compound  symmetry  method  result
Ca₂IrN₂  No. 139  r2SCAN meta-GGA  unit cell volume (Z = 2) 160.7 Å³
Ba2BiTaO6  P4/mmm  r2SCAN meta-GGA  unit cell volume (Z = 1) 158.4 Å³